formula	symmetry	theory	result
monoclinic Y$_{6}$Mg$_{2}$C	#12	r2SCAN	electric field gradient V$_{zz}$ at Mg 0.23 ×10²¹ V/m²; magnesium electric field gradient (EFG) asymmetry parameter 0.96; Mg quadrupolar coupling magnitude 1.12 MHz; maximum magnesium nuclear quadrupole resonance (NQR) frequency 0.299 MHz; electric field gradient V$_{zz}$ at C 0.08 ×10²¹ V/m²; carbon electric field gradient (EFG) asymmetry parameter 0.24
Nb5Au4Si4	I4/m	r2SCAN	electric field gradient V$_{zz}$ at Si 0.82 ×10²¹ V/m²
Cd2ICl3	C2/m	r2SCAN+rVV10	electric field gradient V$_{zz}$ at I -6.92 ×10²¹ V/m²; iodine electric field gradient (EFG) asymmetry parameter 0.82; I quadrupolar coupling magnitude 115 MHz; maximum iodine nuclear quadrupole resonance (NQR) frequency 31.3 MHz
monoclinic Hf$_{3}$CS$_{3}$	#11	r2SCAN	electric field gradient V$_{zz}$ at C -0.13 ×10²¹ V/m²; carbon electric field gradient (EFG) asymmetry parameter 0.55
hexagonal Ta$_{4}$ZnC$_{2}$As	#187	r2SCAN	electric field gradient V$_{zz}$ at Zn -8.87 ×10²¹ V/m²; zinc electric field gradient (EFG) asymmetry parameter 0.00; Zn quadrupolar coupling magnitude 26.2 MHz; maximum zinc nuclear quadrupole resonance (NQR) frequency 7.85 MHz; electric field gradient V$_{zz}$ at C 0.16 ×10²¹ V/m²; carbon electric field gradient (EFG) asymmetry parameter 0.00
tetragonal Sc$_{2}$ZrRh$_{3}$	#123	r2SCAN	electric field gradient V$_{zz}$ at Sc -0.19 ×10²¹ V/m²; scandium electric field gradient (EFG) asymmetry parameter 0.00; Sc quadrupolar coupling magnitude 1.02 MHz; maximum scandium nuclear quadrupole resonance (NQR) frequency 0.219 MHz; electric field gradient V$_{zz}$ at Zr 0.55 ×10²¹ V/m²; zirconium electric field gradient (EFG) asymmetry parameter 0.00
La2GaSi	Amm2	r2SCAN	electric field gradient V$_{zz}$ at Ga 4.35 ×10²¹ V/m²; gallium electric field gradient (EFG) asymmetry parameter 0.98; Ga quadrupolar coupling magnitude 18.0 MHz; maximum gallium nuclear quadrupole resonance (NQR) frequency 10.3 MHz; electric field gradient V$_{zz}$ at Si -2.14 ×10²¹ V/m²; silicon electric field gradient (EFG) asymmetry parameter 0.80
Sc2Zr3C4	C2/m	r2SCAN	electric field gradient V$_{zz}$ at Sc -4.24 ×10²¹ V/m²; scandium electric field gradient (EFG) asymmetry parameter 0.12; Sc quadrupolar coupling magnitude 22.5 MHz; maximum scandium nuclear quadrupole resonance (NQR) frequency 4.82 MHz